First-principles data

compound & symmetry & case & theory & result & expt. \\
\hline
FeCo8 & I4/mmm & -1.6% uniaxial strain along [100] & PBEsol+DMFT & γ 100.08 mJ/(mol K²) & - \\
SCBO (SrCu2(BO3)2) & #121 & - & DFT (r2SCAN) & vib. entropy (50 K) 20 J/(mol K); vib. entropy (100 K) 64 J/(mol K); vib. entropy (200 K) 146 J/(mol K); vib. entropy (298 K) 212 J/(mol K); vib. entropy (600 K) 360 J/(mol K); vib. entropy (1000 K) 487 J/(mol K) & - \\
VHSe & #11 & - & r2SCAN+rVV10 & energy above the hull (EAH) 199 meV/atom; cohesive energy of the solid 3.84 eV per atom; N(E_F) 0.14 per eV per atom; bare linear specific-heat coefficient γ_b 1.02 mJ/(mol K²); ρ_calc 5.07 g/cm³ & - \\
ScTaRuIn & #99 & - & PBEsol+DMFT & γ 9.212 mJ/(mol K²) & - \\
RhCu₇ & #10 & - & PBEsol+DMFT & γ 10.216 mJ/(mol K²) & - \\
PtCo4Al5 & P4/m & - & PBEsol+DMFT & γ 34.92 mJ/(mol K²) & - \\
Zr₃ZnAl₃ & #12 & - & DFT (r2SCAN) & energy above the hull (EAH) 75 meV/atom; cohesive energy of the solid 4.65 eV per atom; N(E_F) 0.54 per eV per atom; bare linear specific-heat coefficient γ_b 8.89 mJ/(mol K²); ρ_calc 5.30 g/cm³ & - \\
Ba3Pd4Al4 & Cmcm & - & DFT (r2SCAN) & energy above the hull (EAH) 3 meV/atom; cohesive energy of the solid 4.04 eV per atom; N(E_F) 0.52 per eV per atom; bare linear specific-heat coefficient γ_b 13.4 mJ/(mol K²); ρ_calc 5.86 g/cm³ & - \\
CaGa₂Si₂ & #164 & - & DFT (r2SCAN) & energy above the hull (EAH) 97 meV/atom; cohesive energy of the solid 3.68 eV per atom; N(E_F) 0.15 per eV per atom; bare linear specific-heat coefficient γ_b 1.80 mJ/(mol K²); ρ_calc 3.74 g/cm³ & - \\
Mo₄Al & #87 & - & DFT (r2SCAN) & energy above the hull (EAH) 83 meV/atom; cohesive energy of the solid 5.34 eV per atom; N(E_F) 0.54 per eV per atom; bare linear specific-heat coefficient γ_b 6.35 mJ/(mol K²); ρ_calc 8.85 g/cm³ & - \\
potassium lead hexanitrocuprate(II) (K2PbCu(NO2)6) & #69 & - & DFT (r2SCAN) & vib. entropy (50 K) 86 J/(mol K); vib. entropy (100 K) 229 J/(mol K); vib. entropy (200 K) 447 J/(mol K); vib. entropy (298 K) 596 J/(mol K); vib. entropy (600 K) 900 J/(mol K); vib. entropy (1000 K) 1153 J/(mol K) & - \\
dimolybdenum carbide (Mo2C) & #162 & - & DFT (r2SCAN) & isochoric heat capacity C_V at T = 50 K 11.1 J/(mol K); isochoric heat capacity C_V at T = 100 K 30.9 J/(mol K); isochoric heat capacity C_V at T = 200 K 49.5 J/(mol K); isochoric heat capacity C_V at T = 298 K 59.1 J/(mol K); isochoric heat capacity C_V at T = 600 K 69.9 J/(mol K); isochoric heat capacity C_V at T = 1000 K 72.9 J/(mol K) & Mo2C (phase not stated): heat capacity 60.2 J/(mol K) (298.15 K) \\
ThNI & P4/nmm & - & r2SCAN+rVV10 & vib. entropy (50 K) 16.5 J/(mol K); vib. entropy (100 K) 41.7 J/(mol K); vib. entropy (200 K) 76.8 J/(mol K); vib. entropy (298 K) 101.4 J/(mol K); vib. entropy (600 K) 149.7 J/(mol K); vib. entropy (1000 K) 187.2 J/(mol K) & - \\
Mg6PdSb2 & P-62m & - & DFT (r2SCAN) & energy above the hull (EAH) 44 meV/atom; cohesive energy of the solid 2.59 eV per atom; N(E_F) 0.44 per eV per atom; bare linear specific-heat coefficient γ_b 9.36 mJ/(mol K²); ρ_calc 4.17 g/cm³; formation enthalpy with spin-orbit coupling -0.429 eV per atom & - \\
ScVSn & P4/nmm & - & DFT (r2SCAN) & energy above the hull (EAH) 58 meV/atom; cohesive energy of the solid 4.41 eV per atom; N(E_F) 0.84 per eV per atom; bare linear specific-heat coefficient γ_b 5.94 mJ/(mol K²); ρ_calc 5.77 g/cm³; formation enthalpy with spin-orbit coupling -0.423 eV per atom & - \\
W₂MoCoB₃ & #63 & - & DFT (r2SCAN) & energy above the hull (EAH) 3 meV/atom; cohesive energy of the solid 6.86 eV per atom; N(E_F) 0.42 per eV per atom; bare linear specific-heat coefficient γ_b 6.93 mJ/(mol K²); ρ_calc 12.92 g/cm³; formation enthalpy with spin-orbit coupling -0.439 eV per atom & - \\